When BaAg₂SnSeS₃ in P1 is calculated with r2SCAN+rVV10 and r2SCAN, the largest shear thickness coupling k2 is 1.4 %, the largest clamped film e31f is 0.26 C/m² and the largest harvesting figure is 0.68 GPa. When TaV₃O₁₀ in Pc is calculated with r2SCAN+U, the density is 5.47 g/cm³ and the energy above competing phases is 67 meV/atom. When Gd₃CuGeS₇ in P6₃ (at 600 K) is calculated with DFT (r2SCAN), the cubic forces at classical thermal displacements percent of harmonic is 24, the four phonon percent of heat carrying phonons scattering is 13 and the tunnelling percent of conductivity is 20. We ran DFT-PBEsol on ordered Sn₀.₂₅Ge₀.₅Si₀.₂₅O₂ in Immm and found that its mean electron mass is 0.26 electron masses. When Mg on Ga's site in AgZnGaS3 in Cm (in the growth that favours it most) is calculated with r2SCAN with HSE06 band edges (remark: further charges may be stable), the formation energy with Fermi level in mid gap is -0.02 eV. When Oᵢ in BaLa₂O₄ in Pnma is calculated with r2SCAN with HSE06 band edges (remark: further charges may be stable), the transition level above valence band (0/-2) is 2.06 eV and the transition level below conduction band (0/-2) is 2.49 eV. When SiTe₂ in I4₁/acd is calculated with DFT (r2SCAN), the calculated least direct gap is 1.40 eV. We ran r2SCAN+rVV10 on C₈H₉N₃O in P1̄ and found that its bulk over shear modulus is 2.01, its longitudinal sound speed is 3.95 km/s, its transverse sound speed is 2.16 km/s, its mean sound speed is 2.41 km/s, its Debye temperature is 345 K and its minimum lattice thermal conductivity is 1.1 W/(m K). We ran r2SCAN+rVV10 on Fm-3m ThO2(110) on I-42d CuInSe2(110) and found that its work of separation is 1.20 J/m², its shortest distance across is 1.97 Å and its interface dipole is -2.46 eV. We ran DFT (r2SCAN) on LN-type ZnSnO₃ and found that its largest shear thickness coupling k2 is 2.4 %, its largest clamped film e31f is 0.64 C/m² and its largest harvesting figure is 2.1 GPa. When CsAlP2Se4S3 in C2 is calculated with r2SCAN+rVV10, the distance to the next valence band is 0.20 eV. When GdScO2 in R-3m is calculated with DFT (r2SCAN), the field gradient Vzz (Gd) is 20.7 ×10²¹ V/m², the field gradient's asymmetry (Gd) is 0.00, the quadrupole coupling size (Gd) is 634 MHz, the highest NQR line (Gd) is 317 MHz, the field gradient Vzz (Sc) is -14.8 ×10²¹ V/m² and the field gradient's asymmetry (Sc) is 0.00.